Computed values

According to r²SCAN, trigonal Al2SrSi2 (P-3m1, No. 164) has a reflectivity (450 nm) of 50 %, a reflectivity (550 nm) of 43 %, a reflectivity (633 nm) of 42 % and a reflectivity (650 nm) of 42 %.

At the r²SCAN level, monoclinic In2Au6Pd (C2/m, No. 12) shows a reflectivity (450 nm) of 55 %, a reflectivity (550 nm) of 63 %, a reflectivity (633 nm) of 72 % and a reflectivity (650 nm) of 73 %.

At the r²SCAN level, monoclinic AlAu3Cu (C2/m, No. 12) shows a reflectivity (450 nm) of 50 %, a reflectivity (550 nm) of 67 %, a reflectivity (633 nm) of 76 % and a reflectivity (650 nm) of 77 %.

According to r²SCAN, La3Rh2Ge7 (Cmmm) has a reflectivity (450 nm) of 51 %, a reflectivity (550 nm) of 53 %, a reflectivity (633 nm) of 55 % and a reflectivity (650 nm) of 55 %.

At the r²SCAN level, orthorhombic Al3Zn2Sr3 (Cmcm, No. 63) shows a reflectivity (450 nm) of 52 %, a reflectivity (550 nm) of 51 %, a reflectivity (633 nm) of 52 % and a reflectivity (650 nm) of 52 %.

At the r²SCAN level, Y4Pd3Pt (Pm) shows a reflectivity (450 nm) of 45 %, a reflectivity (550 nm) of 47 %, a reflectivity (633 nm) of 51 % and a reflectivity (650 nm) of 51 %.

According to r²SCAN, orthorhombic Zn4IrNiLa2 (Amm2, No. 38) has a reflectivity (450 nm) of 52 %, a reflectivity (550 nm) of 54 %, a reflectivity (633 nm) of 51 % and a reflectivity (650 nm) of 51 %.

At the r²SCAN level, tetragonal AgIr2B2 (I4/mmm, No. 139) shows a reflectivity (450 nm) of 60 %, a reflectivity (550 nm) of 56 %, a reflectivity (633 nm) of 59 % and a reflectivity (650 nm) of 59 %.

According to r²SCAN, orthorhombic Rh4RuV (Cmmm, No. 65) has a reflectivity (450 nm) of 76 %, a reflectivity (550 nm) of 76 %, a reflectivity (633 nm) of 77 % and a reflectivity (650 nm) of 77 %.

According to r²SCAN, Zr2Pt3Au3 (R32) has a reflectivity (450 nm) of 48 %, a reflectivity (550 nm) of 51 %, a reflectivity (633 nm) of 52 % and a reflectivity (650 nm) of 52 %.

According to r²SCAN, MnPdZnGa (F-43m) has a reflectivity (450 nm) of 36 %, a reflectivity (550 nm) of 37 %, a reflectivity (633 nm) of 52 % and a reflectivity (650 nm) of 53 %.

At the r²SCAN+rVV10 level, rhombohedral InGeTe (R-3m, No. 166) shows a reflectivity (450 nm) of 44 %, a reflectivity (550 nm) of 38 %, a reflectivity (633 nm) of 36 % and a reflectivity (650 nm) of 36 %.

At the r²SCAN level, La12Ru6Sn (Im-3) shows a reflectivity (450 nm) of 56 %, a reflectivity (550 nm) of 56 %, a reflectivity (633 nm) of 59 % and a reflectivity (650 nm) of 60 %.

According to r²SCAN, tetragonal Ga2Co3Nb (P4/mmm, No. 123) has a reflectivity (450 nm) of 45 %, a reflectivity (550 nm) of 50 %, a reflectivity (633 nm) of 49 % and a reflectivity (650 nm) of 50 %.

At the r²SCAN level, FeRh4ZnGa2 (P4/mmm) shows a reflectivity (450 nm) of 54 %, a reflectivity (550 nm) of 55 %, a reflectivity (633 nm) of 54 % and a reflectivity (650 nm) of 53 %.

According to r²SCAN, tetragonal HgPd5As (P4/mmm, No. 123) has a reflectivity (450 nm) of 56 %, a reflectivity (550 nm) of 60 %, a reflectivity (633 nm) of 61 % and a reflectivity (650 nm) of 60 %.

At the r²SCAN level, tetragonal ordered SrAu2Sn1.5Ge0.5 (P-4m2, No. 115) shows a reflectivity (450 nm) of 45 %, a reflectivity (550 nm) of 55 %, a reflectivity (633 nm) of 59 % and a reflectivity (650 nm) of 60 %.

At the r²SCAN level, TmMg2 (P63/mmc) shows a reflectivity (450 nm) of 58 %, a reflectivity (550 nm) of 47 %, a reflectivity (633 nm) of 52 % and a reflectivity (650 nm) of 56 %.

At the r²SCAN level, orthorhombic Mo3Nb3B4 (Amm2, No. 38) shows a reflectivity (450 nm) of 54 %, a reflectivity (550 nm) of 55 %, a reflectivity (633 nm) of 54 % and a reflectivity (650 nm) of 54 %.

According to r²SCAN, hexagonal GaMoTaC (P-6m2, No. 187) has a reflectivity (450 nm) of 48 %, a reflectivity (550 nm) of 50 %, a reflectivity (633 nm) of 49 % and a reflectivity (650 nm) of 50 %.

According to r²SCAN, orthorhombic Ru2NiTa3 (Cmmm, No. 65) has a reflectivity (450 nm) of 52 %, a reflectivity (550 nm) of 52 %, a reflectivity (633 nm) of 53 % and a reflectivity (650 nm) of 53 %.

At the r²SCAN level, rhombohedral Zn3RuMg2 (R-3m, No. 166) shows a reflectivity (450 nm) of 54 %, a reflectivity (550 nm) of 48 %, a reflectivity (633 nm) of 47 % and a reflectivity (650 nm) of 47 %.

According to r²SCAN, tetragonal ZnIrRh2 (P4/mmm, No. 123) has a reflectivity (450 nm) of 70 %, a reflectivity (550 nm) of 73 %, a reflectivity (633 nm) of 70 % and a reflectivity (650 nm) of 69 %.

According to r²SCAN, orthorhombic RhNiCoTa (Pmmm, No. 47) has a reflectivity (450 nm) of 62 %, a reflectivity (550 nm) of 63 %, a reflectivity (633 nm) of 64 % and a reflectivity (650 nm) of 63 %.

According to r²SCAN, orthorhombic ZnPt5Sc6 (Immm, No. 71) has a reflectivity (450 nm) of 25 %, a reflectivity (550 nm) of 43 %, a reflectivity (633 nm) of 60 % and a reflectivity (650 nm) of 62 %.

At the r²SCAN level, SrCaMgZn (P4mm) shows a reflectivity (450 nm) of 61 %, a reflectivity (550 nm) of 61 %, a reflectivity (633 nm) of 57 % and a reflectivity (650 nm) of 59 %.

At the r²SCAN level, tetragonal Ga3Zn4La2Ge (P-4m2, No. 115) shows a reflectivity (450 nm) of 57 %, a reflectivity (550 nm) of 59 %, a reflectivity (633 nm) of 58 % and a reflectivity (650 nm) of 57 %.

At the r²SCAN level, orthorhombic Au3RhLa4 (Pmm2, No. 25) shows a reflectivity (450 nm) of 43 %, a reflectivity (550 nm) of 49 %, a reflectivity (633 nm) of 55 % and a reflectivity (650 nm) of 55 %.

At the r²SCAN level, rhombohedral Ru3La2Si (R-3m, No. 166) shows a reflectivity (450 nm) of 50 %, a reflectivity (550 nm) of 56 %, a reflectivity (633 nm) of 61 % and a reflectivity (650 nm) of 63 %.

At the r²SCAN level, monoclinic Mo2W5V5 (C2/m, No. 12) shows a reflectivity (450 nm) of 57 %, a reflectivity (550 nm) of 56 %, a reflectivity (633 nm) of 58 % and a reflectivity (650 nm) of 59 %.

At the r²SCAN level, CaScAuZn (P4mm) shows a reflectivity (450 nm) of 42 %, a reflectivity (550 nm) of 47 %, a reflectivity (633 nm) of 56 % and a reflectivity (650 nm) of 58 %.

At the r²SCAN level, orthorhombic ZnCu2Ti2 (Cmmm, No. 65) shows a reflectivity (450 nm) of 54 %, a reflectivity (550 nm) of 58 %, a reflectivity (633 nm) of 60 % and a reflectivity (650 nm) of 60 %.